First-principles data

Formula & Space group & Functional & Narrowing of HSE06's band gap by spin-orbit coupling [eV] \\
\hline
orthorhombic Y3AsSe2 & Immm, No. 71 & HSE06 with spin-orbit coupling & 0.00 \\